Formula	Symmetry	System	Theory	Remark	Result	lab value
Sb<sub>4</sub>As<sub>3</sub>	R-3m	-	r2SCAN+rVV10	-	E_above_hull 18 meV/atom; cohesive energy (E<sub>coh</sub>) 2.90 eV atom⁻¹; DOS at E<sub>F</sub> 0.11 per eV per atom; γ<sub>band</sub> 1.82 mJ/(mol K²); crystallographic density D<sub>x</sub> 6.33 g/cc; spin-orbit-corrected formation energy per atom 0.011 eV atom⁻¹	-
Fe3GaSn2	P6/mmm	-	PBEsol+DMFT	not the ground state	γ 165.24 mJ/(mol K²)	-
Ni<sub>5</sub>IrGe<sub>3</sub>	Amm2	-	PBEsol+DMFT	-	γ 7.794 mJ/(mol K²)	-
B<sub>2</sub>PAs	I-42d	-	r2SCAN	-	entropy at 298.15 K 49.88 J/(mol K)	-
ScHfRhCo	F-43m	(110) surface, 8.9 Å film	PBEsol+DMFT	-	γ 8.256 mJ/(mol K²)	-
Ho<sub>2</sub>O<sub>2</sub>(CN<sub>2</sub>)	P-3m1	-	a learned potential, harmonic, on a structure that the potential relaxed and DFT didn't	-	upper edge divided by lower edge of the lowest-frequency gap in the phonon spectrum computed with a machine-learning force field (1 without a gap) 1.14; vibrational zero-point energy calculated with a machine learning force field 83.7 meV/atom; MLIP vibrational entropy S<sub>vib</sub> at 298 K 138.6 J/(mol K)	-
YMnIr	Imma	-	r2SCAN	-	E_above_hull 0.0 meV/atom; cohesive energy (E<sub>coh</sub>) 5.50 eV atom⁻¹; DOS at E<sub>F</sub> 0.63 per eV per atom; γ<sub>band</sub> 4.44 mJ/(mol K²); crystallographic density D<sub>x</sub> 10.36 g/cc; spin-orbit-corrected formation energy per atom -0.672 eV atom⁻¹	-
SrZn<sub>11</sub>Ga	C2/m	-	r2SCAN	-	E_above_hull 93 meV/atom; cohesive energy (E<sub>coh</sub>) 1.73 eV atom⁻¹; DOS at E<sub>F</sub> 0.20 per eV per atom; γ<sub>band</sub> 6.2 mJ/(mol K²); crystallographic density D<sub>x</sub> 6.99 g/cc	-
LaYRh<sub>2</sub>	P4/mmm	-	r2SCAN	-	E_above_hull 95 meV/atom; cohesive energy (E<sub>coh</sub>) 5.48 eV atom⁻¹; DOS at E<sub>F</sub> 0.53 per eV per atom; γ<sub>band</sub> 5.00 mJ/(mol K²); crystallographic density D<sub>x</sub> 8.41 g/cc	-
Cu2Au4ZnIn	R-3m	-	r2SCAN	-	E_above_hull 33 meV/atom; cohesive energy (E<sub>coh</sub>) 3.30 eV atom⁻¹; DOS at E<sub>F</sub> 0.27 per eV per atom; γ<sub>band</sub> 5.04 mJ/(mol K²); crystallographic density D<sub>x</sub> 14.2 g/cc; spin-orbit-corrected formation energy per atom -0.132 eV atom⁻¹	-
HfPd6Pt5	Immm	-	r2SCAN	-	E_above_hull 38 meV/atom; cohesive energy (E<sub>coh</sub>) 5.31 eV atom⁻¹; DOS at E<sub>F</sub> 1.10 per eV per atom; γ<sub>band</sub> 31.0 mJ/(mol K²); crystallographic density D<sub>x</sub> 16.12 g/cc; spin-orbit-corrected formation energy per atom -0.362 eV atom⁻¹	-
NiCu	P6<sub>3</sub>/mmc	-	r2SCAN	-	vibrational entropy S<sub>vib</sub> at T = 50 K 3.0 J/(mol K); vibrational entropy S<sub>vib</sub> at T = 100 K 15.0 J/(mol K); vibrational entropy S<sub>vib</sub> at T = 200 K 39.8 J/(mol K); vibrational entropy S<sub>vib</sub> at T = 298 K 57.6 J/(mol K); vibrational entropy S<sub>vib</sub> at T = 600 K 91.0 J/(mol K); vibrational entropy S<sub>vib</sub> at T = 1000 K 116.2 J/(mol K)	-
LaYRuPd	F-43m	-	PBEsol+DMFT	-	γ 6.524 mJ/(mol K²)	-
BaMoSe<sub>3</sub>	P6<sub>3</sub>/mmc	-	PBEsol+DMFT	-	γ 56.30 mJ/(mol K²)	-
PtRhAl<sub>2</sub>	I4/mmm	-	PBEsol+DMFT	-	γ 2.428 mJ/(mol K²)	-
Cu<sub>3</sub>(SeO<sub>3</sub>)<sub>2</sub>F<sub>2</sub>	C2/m	-	r2SCAN+rVV10	-	isochoric molar heat capacity at 50 K 69 J/(mol K); isochoric molar heat capacity at 100 K 135 J/(mol K); isochoric molar heat capacity at 200 K 212 J/(mol K); isochoric molar heat capacity at 298 K 255 J/(mol K); isochoric molar heat capacity at 600 K 302 J/(mol K); isochoric molar heat capacity at 1000 K 316 J/(mol K)	-
face-centered cubic Rb	-	-	r2SCAN	-	E_above_hull 0.0 meV/atom; cohesive energy (E<sub>coh</sub>) 0.75 eV atom⁻¹; DOS at E<sub>F</sub> 0.84 per eV per atom; γ<sub>band</sub> 1.98 mJ/(mol K²); crystallographic density D<sub>x</sub> 1.49 g/cc	Rb (Im-3m): Sommerfeld coefficient = 2.42 mJ/(mol K²), density = 1.53 g/cm³ (at STP); Rb (bcc, Im-3m): cohesive energy = 85.8 kJ/mol (heat of sublimation)
BaMg2InGe	I4mm	-	r2SCAN	-	E_above_hull 13 meV/atom; cohesive energy (E<sub>coh</sub>) 2.84 eV atom⁻¹; DOS at E<sub>F</sub> 0.28 per eV per atom; γ<sub>band</sub> 3.25 mJ/(mol K²); crystallographic density D<sub>x</sub> 4.57 g/cc	-
Y<sub>2</sub>Rh<sub>2</sub>Sn	C2/c	-	r2SCAN	-	E_above_hull 11 meV/atom; cohesive energy (E<sub>coh</sub>) 5.39 eV atom⁻¹; DOS at E<sub>F</sub> 0.70 per eV per atom; γ<sub>band</sub> 8.25 mJ/(mol K²); crystallographic density D<sub>x</sub> 7.83 g/cc; spin-orbit-corrected formation energy per atom -0.907 eV atom⁻¹	-
Ba<sub>6</sub>Se<sub>3</sub>I<sub>2</sub>	C2/m	-	r2SCAN+rVV10	-	E_above_hull 37 meV/atom; cohesive energy (E<sub>coh</sub>) 4.08 eV atom⁻¹; DOS at E<sub>F</sub> 0.51 per eV per atom; γ<sub>band</sub> 13.2 mJ/(mol K²); crystallographic density D<sub>x</sub> 4.77 g/cc; spin-orbit-corrected formation energy per atom -1.863 eV atom⁻¹	-
PtIn<sub>2</sub>GeS<sub>5</sub>	Cmcm	-	PET-MAD, harmonic, at constant volume, on a structure that the potential relaxed and DFT didn't	-	constant-volume heat capacity C<sub>V</sub> at 298 K (MLIP, harmonic approximation) 204.3 J/(mol K)	-
Cu10Sn3 with Pd on 2 of 20 Cu sites and Ga on 2 of 6 Sn sites	-	-	r2SCAN	it fails the test of stability	relative volume change upon formation from the pure elements -7.72 %; Δ<sub>f</sub>H -0.0866 eV/atom; E(compound) − E(competing phases) 0.039 eV/atom	-
NbPt<sub>4</sub>S<sub>6</sub>Se<sub>4</sub>	P3m1	-	PBEsol+DMFT	-	γ 8.68 mJ/(mol K²)	-
Sc<sub>2</sub>FeAuC	P4/mmm	at p = 4 GPa	PBEsol+DMFT	-	γ 10.595 mJ/(mol K²)	-
Mg<sub>14</sub>ZnBi	Amm2	-	r2SCAN	-	E_above_hull 64 meV/atom; cohesive energy (E<sub>coh</sub>) 1.73 eV atom⁻¹; DOS at E<sub>F</sub> 0.37 per eV per atom; γ<sub>band</sub> 14.1 mJ/(mol K²); crystallographic density D<sub>x</sub> 2.84 g/cc; spin-orbit-corrected formation energy per atom 0.003 eV atom⁻¹	-
Mn<sub>3</sub>CoPt<sub>12</sub>	P4/mmm	-	r2SCAN	-	E_above_hull 3 meV/atom; cohesive energy (E<sub>coh</sub>) 5.58 eV atom⁻¹; DOS at E<sub>F</sub> 0.76 per eV per atom; γ<sub>band</sub> 28.6 mJ/(mol K²); crystallographic density D<sub>x</sub> 17.94 g/cc; spin-orbit-corrected formation energy per atom -0.394 eV atom⁻¹	-
La<sub>2</sub>Y<sub>2</sub>Ru	C2/m	-	r2SCAN	-	E_above_hull 66 meV/atom; cohesive energy (E<sub>coh</sub>) 4.65 eV atom⁻¹; DOS at E<sub>F</sub> 0.93 per eV per atom; γ<sub>band</sub> 11.00 mJ/(mol K²); crystallographic density D<sub>x</sub> 5.75 g/cc	-
Sr<sub>2</sub>Cu<sub>5</sub>Ga<sub>4</sub>	Fmmm	-	r2SCAN	-	E_above_hull 73 meV/atom; cohesive energy (E<sub>coh</sub>) 3.38 eV atom⁻¹; DOS at E<sub>F</sub> 0.38 per eV per atom; γ<sub>band</sub> 9.9 mJ/(mol K²); crystallographic density D<sub>x</sub> 6.33 g/cc	-
CaIrGaAl	C2/m	-	r2SCAN	-	E_above_hull 64 meV/atom; cohesive energy (E<sub>coh</sub>) 4.63 eV atom⁻¹; DOS at E<sub>F</sub> 0.47 per eV per atom; γ<sub>band</sub> 4.40 mJ/(mol K²); crystallographic density D<sub>x</sub> 6.94 g/cc; spin-orbit-corrected formation energy per atom -0.713 eV atom⁻¹	-
Ba<sub>2</sub>NbO<sub>4</sub>	I4/mmm	-	PBEsol+DMFT	-	γ 11.872 mJ/(mol K²)	-
CoPd<sub>2</sub>Pt<sub>5</sub>	I4/mmm	-	r2SCAN	-	E_above_hull 0.0 meV/atom; cohesive energy (E<sub>coh</sub>) 5.26 eV atom⁻¹; DOS at E<sub>F</sub> 1.06 per eV per atom; γ<sub>band</sub> 20.00 mJ/(mol K²); crystallographic density D<sub>x</sub> 17.5 g/cc; spin-orbit-corrected formation energy per atom -0.088 eV atom⁻¹	-
RuFeIr<sub>3</sub>	-	(001) slab, roughly 10 angstroms thick, using the ordered phase's crystallographic axes, outermost iridium atoms replaced by palladium	PBEsol+DMFT	-	γ 25.815 mJ/(mol K²)	-